Simulation summary

| Compound | Symmetry | System | Method | Remark | Result |
|---|---|---|---|---|---|
| NbMo$_{4}$Cr (110) | P4/mmm, tetragonal | 8.8 Å thin film | DFT-HSE06 | doubtful: it includes the strain energy of another functional's geometry | γ$_{surf}$ 3.08 J/m² |
| Lu$_{2}$WO$_{6}$ | P2$_{1}$2$_{1}$2$_{1}$, orthorhombic | Cl atom occupying an O lattice site (Cl$_\text{O}$), 4a site (0.18, 0.64, 0.82), most favorable growth conditions for the defect | r2SCAN with HSE06 band edges | - | formation energy at the VBM for charge state +1 -2.12 eV; formation energy at the VBM for charge state 0 1.79 eV |
| BaNi$_{2}$S$_{4}$ | P2$_{1}$/m, monoclinic | - | DFT-r2SCAN | - | number of electrons in occupied 5p states per Ba atom 6.0; centre of gravity of the occupied Ba 5p states with respect to the top of the valence band -12.79 eV; number of electrons in occupied 3d states per Ni atom 8.7; centre of gravity of the occupied Ni 3d states with respect to the top of the valence band -1.45 eV; number of electrons in occupied 3p states per S atom 4.7; centre of gravity of the occupied S 3p states with respect to the top of the valence band -3.59 eV |
| Ti$_{2}$RhNi | P4/mmm, tetragonal | - | DFT-HSE06 | without LO-TO splitting | ω$_{max}$(Γ) 330 cm^-1 |
| ZrTiNi$_{2}$Si$_{2}$ | R3m, rhombohedral | - | DFT-PBEsol | - | bulk modulus B$_{0}$ 164 GPa |
| TlInMo2O8 | P-3m1 | - | DFT-HSE06 | - | volumetric mass density 4.640 g/cm3; average nearest-neighbour interatomic distance 1.886 angstrom; unit cell dimension a 5.858 angstrom; c 7.698 angstrom; average distance from the Tl site to its 20 nearest neighbors 3.506 angstrom |
| BaMgF$_{4}$(010)/Ba$_{2}$ZnN$_{2}$(110) interface | - | - | r2SCAN+rVV10 | - | work of separation W$_{sep}$ 0.56 J/m²; shortest interatomic distance across the interface 2.76 angstrom; dipole-induced potential shift at the interface 0.16 eV |
| RbTiSeS$_{2}$ | P$\bar{1}$, triclinic | - | r2SCAN+rVV10 | - | electron DOS effective mass 3.9 mₑ; effective density of states in the conduction band at 300 K 2e+20 per cm³; gap to the next-higher conduction band 0.14 eV; hole effective mass 1.2 mₑ; valence-band density-of-states effective mass 3.2 mₑ; VB effective density of states at 300 K 1.4e+20 per cm³ |
| InAl$_{2}$B$_{2}$N$_{5}$ | Imm2, orthorhombic | uniaxial strain ∥ [001]: +1.5% | SOGGA11 | - | strain energy per atom 2.168 meV atom⁻¹; uniaxial stress (tension positive) 5.209 GPa |
| C9H5AsS2 | P21/c | - | r2SCAN+rVV10 | - | cell volume per atom 12.5 A^3/atom |
| YbCuSb$_{2}$ | P4/nmm, tetragonal | - | DFT-r2SCAN | - | free-carrier plasma energy without interband screening 4.18 eV; lowest of the three principal unscreened plasma energies 2.60 eV; plasmonic figure of merit −ε′/ε″ at 633 nm 0.73; solar absorptance at zero transmittance 39 %; visible light transmittance of a 10 nm film 55 %; ⟨ε$_{2}$^inter⟩ (800–2500 nm) 42 |
| Ba2SrMgSe4 | P2/m | - | DFT-PBEsol | - | harmonic average of the effective mass of holes over crystal directions 0.383 mₑ |
| YAlWO$_{6}$ | P$\bar{3}$1c, trigonal | T = 300 K | DFT-r2SCAN | - | κ$_{L}$ along a in a single 100 nm grain 4.8 W m-1 K-1; lattice contribution to the thermal conductivity along b within one grain of size 100 nm 4.8 W m-1 K-1; lattice thermal conductivity κ$_{L}$ of an individual 100 nm crystallite along the c axis 3.8 W m-1 K-1 |
| K2SeBr2F4 | I4/mmm | - | DFT-r2SCAN | - | m$_{e}$* (∥ ab) 23 mₑ; electron effective mass along [001] 0.16 mₑ |
| Zr$_{2}$VAlN | P4/mmm, tetragonal | - | DFT-r2SCAN | - | free-carrier plasma energy without interband screening 3.54 eV; lowest of the three principal unscreened plasma energies 3.10 eV; lowest plasmon excitation energy 16.47 eV; solar absorptance at zero transmittance 46 %; visible light transmittance of a 10 nm film 22 %; width of the energy range where the principal components of Re ε differ in sign 0.00 eV |
| Ni$_{3}$CoSe$_{8}$ | C2/m, monoclinic | - | r2SCAN+rVV10 | - | formation energy -0.35 eV atom⁻¹ |